{"compound": "orthorhombic K2Co4As2Cl", "space_group": "Cmmm", "system": "double counting: following, kelvin: 600", "method": "PBEsol+DMFT at 600 K", "magnetic ions' share of the states at the poorer edge of the gap by DMFT, taken as 0 if there is no gap or a wide band sets it [%]": 0.0}
{"compound": "MnSbF8", "space_group": "C2", "system": "double counting: following, kelvin: 600", "method": "PBEsol+DMFT at 600 K", "magnetic ions' share of the states at the poorer edge of the gap by DMFT, taken as 0 if there is no gap or a wide band sets it [%]": 56}
{"compound": "cubic NaTi2O4", "space_group": "Fd-3m", "system": "double counting: fixed, kelvin: 600", "method": "PBEsol+DMFT at 600 K with a fixed double counting", "magnetic ions' share of the states at the poorer edge of the gap by DMFT, taken as 0 if there is no gap or a wide band sets it [%]": 0.0}
{"compound": "TiFeAs", "space_group": "Pnma", "system": "double counting: fixed, kelvin: 600", "method": "PBEsol+DMFT at 600 K with a fixed double counting", "magnetic ions' share of the states at the poorer edge of the gap by DMFT, taken as 0 if there is no gap or a wide band sets it [%]": 0.0}
{"compound": "Hg3FeSe4", "space_group": "R3m", "system": "double counting: fixed, kelvin: 600", "method": "PBEsol+DMFT at 600 K with a fixed double counting", "magnetic ions' share of the states at the poorer edge of the gap by DMFT, taken as 0 if there is no gap or a wide band sets it [%]": 0.0}
{"compound": "cubic SRO", "system": "j: 0.2, double counting: following, kelvin: 600", "method": "PBEsol+DMFT at 600 K with J = 0.2 eV", "magnetic ions' share of the states at the poorer edge of the gap by DMFT, taken as 0 if there is no gap or a wide band sets it [%]": 0.0}
{"compound": "tetragonal lithium cobalt silicate", "space_group": "I-4", "system": "double counting: following, kelvin: 600", "method": "PBEsol+DMFT at 600 K", "magnetic ions' share of the states at the poorer edge of the gap by DMFT, taken as 0 if there is no gap or a wide band sets it [%]": 85, "mean lasting moment of the Co atoms by DMFT [μB]": 2.9}
{"compound": "BaSrMo2O6", "space_group": "P4/mmm", "system": "double counting: following, kelvin: 600", "method": "PBEsol+DMFT at 600 K", "magnetic ions' share of the states at the poorer edge of the gap by DMFT, taken as 0 if there is no gap or a wide band sets it [%]": 0.0}
{"compound": "orthorhombic manganese tellurite", "space_group": "Pnma", "method": "PBEsol+DMFT at 600 K", "magnetic ions' share of the states at the poorer edge of the gap by DMFT, taken as 0 if there is no gap or a wide band sets it [%]": 10, "mean lasting moment of the Mn atoms by DMFT [μB]": 4.9}
{"compound": "MnB2O4", "space_group": "I-4", "system": "double counting: following, kelvin: 600", "method": "PBEsol+DMFT at 600 K", "magnetic ions' share of the states at the poorer edge of the gap by DMFT, taken as 0 if there is no gap or a wide band sets it [%]": 55, "mean lasting moment of the Mn atoms by DMFT [μB]": 4.9}
{"compound": "orthorhombic FeCoIr2", "space_group": "Pmma", "system": "double counting: fixed, kelvin: 600", "method": "PBEsol+DMFT at 600 K with a fixed double counting", "magnetic ions' share of the states at the poorer edge of the gap by DMFT, taken as 0 if there is no gap or a wide band sets it [%]": 0.0}
{"compound": "orthorhombic Li2CrO3", "space_group": "Immm", "system": "double counting: following, kelvin: 600", "method": "PBEsol+DMFT at 600 K", "magnetic ions' share of the states at the poorer edge of the gap by DMFT, taken as 0 if there is no gap or a wide band sets it [%]": 0.0}
{"compound": "rhombohedral MgMn4S8", "space_group": "R-3m", "method": "PBEsol+DMFT at 600 K with a fixed double counting", "magnetic ions' share of the states at the poorer edge of the gap by DMFT, taken as 0 if there is no gap or a wide band sets it [%]": 0.0, "mean lasting moment of the Mn atoms by DMFT [μB]": 3.4}
{"compound": "cubic CaMn7O12", "space_group": "Im-3", "method": "PBEsol+DMFT at 600 K", "magnetic ions' share of the states at the poorer edge of the gap by DMFT, taken as 0 if there is no gap or a wide band sets it [%]": 0.0, "mean lasting moment of the Mn atoms by DMFT [μB]": 3.7}
{"compound": "LuCoSn", "space_group": "Pnma", "method": "PBEsol+DMFT at 600 K with a fixed double counting", "magnetic ions' share of the states at the poorer edge of the gap by DMFT, taken as 0 if there is no gap or a wide band sets it [%]": 0.0}
{"compound": "tetragonal Sr2CrRuO6", "space_group": "I4/m", "system": "double counting: following, kelvin: 600", "method": "PBEsol+DMFT at 600 K", "magnetic ions' share of the states at the poorer edge of the gap by DMFT, taken as 0 if there is no gap or a wide band sets it [%]": 33}
{"compound": "tetragonal Zr2Co3CuSn2", "space_group": "P-4m2", "system": "double counting: fixed, kelvin: 600", "method": "PBEsol+DMFT at 600 K with a fixed double counting", "magnetic ions' share of the states at the poorer edge of the gap by DMFT, taken as 0 if there is no gap or a wide band sets it [%]": 0.0}
{"compound": "cubic V3AuN", "space_group": "Pm-3m", "system": "double counting: fixed, kelvin: 600", "method": "PBEsol+DMFT at 600 K with a fixed double counting", "magnetic ions' share of the states at the poorer edge of the gap by DMFT, taken as 0 if there is no gap or a wide band sets it [%]": 0.0}
{"compound": "tetragonal Mn4Co4C", "space_group": "I4/mmm", "system": "double counting: fixed, kelvin: 600", "method": "PBEsol+DMFT at 600 K with a fixed double counting", "magnetic ions' share of the states at the poorer edge of the gap by DMFT, taken as 0 if there is no gap or a wide band sets it [%]": 0.0}
{"compound": "monoclinic KMnO2", "space_group": "C2/m", "system": "double counting: following, kelvin: 1200", "method": "PBEsol+DMFT at 1200 K", "magnetic ions' share of the states at the poorer edge of the gap by DMFT, taken as 0 if there is no gap or a wide band sets it [%]": 60}
{"compound": "spinel LiCo2O4", "system": "j: 0.65, double counting: following, kelvin: 600", "method": "PBEsol+DMFT at 600 K with J = 0.65 eV", "magnetic ions' share of the states at the poorer edge of the gap by DMFT, taken as 0 if there is no gap or a wide band sets it [%]": 0.0}
{"compound": "MnGa2O4", "space_group": "Fd-3m", "method": "PBEsol+DMFT at 600 K", "magnetic ions' share of the states at the poorer edge of the gap by DMFT, taken as 0 if there is no gap or a wide band sets it [%]": 0.0, "mean lasting moment of the Mn atoms by DMFT [μB]": 4.8}
{"compound": "Li2RuO3", "space_group": "C2/m", "method": "PBEsol+DMFT at 600 K", "magnetic ions' share of the states at the poorer edge of the gap by DMFT, taken as 0 if there is no gap or a wide band sets it [%]": 0.0}
{"compound": "K2NiSe2", "space_group": "Ibam", "system": "u: 12.0, double counting: following, kelvin: 600", "method": "PBEsol+DMFT at 600 K with U = 12 eV", "magnetic ions' share of the states at the poorer edge of the gap by DMFT, taken as 0 if there is no gap or a wide band sets it [%]": 0.0}
{"compound": "CuFeF6", "space_group": "R-3", "system": "double counting: following, kelvin: 600", "method": "PBEsol+DMFT at 600 K", "magnetic ions' share of the states at the poorer edge of the gap by DMFT, taken as 0 if there is no gap or a wide band sets it [%]": 16}
{"compound": "hexagonal Ti2Fe3Si", "space_group": "P63/mmc", "system": "double counting: fixed, kelvin: 600", "method": "PBEsol+DMFT at 600 K with a fixed double counting", "magnetic ions' share of the states at the poorer edge of the gap by DMFT, taken as 0 if there is no gap or a wide band sets it [%]": 0.0}
{"compound": "NiPtO2", "space_group": "R-3m", "system": "double counting: fixed, kelvin: 600", "method": "PBEsol+DMFT at 600 K with no U on the anions and a fixed double counting", "magnetic ions' share of the states at the poorer edge of the gap by DMFT, taken as 0 if there is no gap or a wide band sets it [%]": 0.0}
{"compound": "cubic TaMn", "space_group": "Pm-3m", "system": "j: 1.0, double counting: fixed, kelvin: 600", "method": "PBEsol+DMFT at 600 K with J = 1 eV and a fixed double counting", "magnetic ions' share of the states at the poorer edge of the gap by DMFT, taken as 0 if there is no gap or a wide band sets it [%]": 0.0}
{"compound": "tetragonal VReMn", "space_group": "I4mm", "system": "double counting: fixed, kelvin: 600", "method": "PBEsol+DMFT at 600 K with a fixed double counting", "magnetic ions' share of the states at the poorer edge of the gap by DMFT, taken as 0 if there is no gap or a wide band sets it [%]": 0.0}
{"compound": "tetragonal MnBe3", "space_group": "P4/mmm", "method": "PBEsol+DMFT at 600 K with a fixed double counting", "magnetic ions' share of the states at the poorer edge of the gap by DMFT, taken as 0 if there is no gap or a wide band sets it [%]": 0.0}
{"compound": "tetragonal cobalt metaborate", "space_group": "I-42d", "system": "double counting: following, kelvin: 600", "method": "PBEsol+DMFT at 600 K", "magnetic ions' share of the states at the poorer edge of the gap by DMFT, taken as 0 if there is no gap or a wide band sets it [%]": 85, "mean lasting moment of the Co atoms by DMFT [μB]": 2.9}
{"compound": "rhombohedral CoGe(BO3)2", "space_group": "R-3", "system": "double counting: following, kelvin: 600", "method": "PBEsol+DMFT at 600 K", "magnetic ions' share of the states at the poorer edge of the gap by DMFT, taken as 0 if there is no gap or a wide band sets it [%]": 6, "mean lasting moment of the Co atoms by DMFT [μB]": 2.9}